Calculations on Y2RhSi2 (C2/m) with PET-MAD-S 1.6 (machine-learned potential) yield a cell volume V (Z = 4) of 395.0 Å³ and a volume per atom of 19.75 Å³.
With r2SCAN, we obtain for IrHgIn3 (Pm-3m) a cell volume V of 138.1 Å³ and a number of formula units Z of 1.
Calculations on TlUF6 (R-3) with PBEsol yield a cell volume V (hexagonal axes, 24 atoms) of 414.4 Å³.
With PET-OMat-S (machine-learned potential), we obtain for ordered Sb1.5P2.5Ga (R3m) (remark: doubtful: it relaxed to a cell whose proportions differ from the given one's by over 8%) a cell volume V (hexagonal axes, 30 atoms) of 842.4 Å³.
Calculations on Ba2Fe2O5 (P21) with r2SCAN yield a cell volume V (18 atoms) of 289.6 Å³.
With MS2, we obtain for cubic PbTiO3 (Pm-3m) a cell volume V of 60.85 Å³ and a number of formula units Z of 1.
Calculations on MgRuSn4 (I4/mcm) with r2SCAN+rVV10 yield a cell volume V of 512.6 Å³, a number of atoms in the cell of 24 and a volume per atom of 21.36 Å³.
Calculations on Al4MnPd5 (P4/mmm) with SevenNet-l3i5 (machine-learned potential) (remark: not the ground state; doubtful: it relaxed to a cell whose proportions differ from the given one's by over 8%) yield a cell volume V (Z = 1) of 146.9 Å³.
Calculations on Hf4Te3Se (C2) with PBEsol yield a cell volume V (16 atoms) of 349.5 Å³.
Calculations on FePS (P21/c) with r2SCAN yield a cell volume V (Z = 4) of 156.1 Å³.
Calculations on Sn2S3 (C2/m) with vdW-DF-cx yield a cell volume V (Z = 2) of 227.0 Å³ and a volume per atom of 22.70 Å³.
Calculations on Ba4N2HCl (R-3m) with PET-OMAD-S (machine-learned potential) yield a cell volume V (hexagonal axes) of 601.0 Å³, a number of atoms in the cell of 24 and a volume per atom of 25.04 Å³.
With r2SCAN, we obtain for Tl4C2SeS5 (C2) a cell volume V of 625.4 Å³ and a number of formula units Z of 2.
With AM05, we obtain for CdO (Fm-3m) a cell volume V (8 atoms) of 103.5 Å³.
With r2SCANh, we obtain for CdTa2O6 (R3) a cell volume V (hexagonal axes, 27 atoms) of 346.4 Å³.
Calculations on Na2GeTeS4 (I-4) with r2SCAN yield a cell volume V of 374.9 Å³ and a number of atoms in the cell of 16.
With r2SCAN+SOC, we obtain for Mg4PtAgGe2 (P-6m2) a cell volume V of 148.0 Å³ and a number of atoms in the cell of 8.
With r2SCAN, we obtain for In2AsN (P4/mmm) a cell volume V (Z = 1) of 72.56 Å³.
With MACE-MPA-0 (machine-learned potential), we obtain for CoSiN2 (P63/mmc) a cell volume V of 77.75 Å³ and a number of formula units Z of 2.
With PET-OMat-S (machine-learned potential), we obtain for cubic perovskite CaRuO3 (remark: not the ground state) a cell volume V (Z = 1) of 60.02 Å³.
With HSE06, we obtain for Ti6Zn2C (P-62m) a cell volume V of 132.4 Å³, a number of atoms in the cell of 9 and a volume per atom of 14.71 Å³.
Calculations on BaZrS3 (P63/mmc) with r2SCAN+U yield a cell volume V (30 atoms) of 774.9 Å³ and a volume per atom of 25.83 Å³.
Calculations on wurtzite InAs with PBEsol yield a cell volume V of 113.0 Å³ and a number of atoms in the cell of 4.
Calculations on K2SnF6 (P-31m) with SG4 yield a cell volume V (Z = 1) of 164.3 Å³.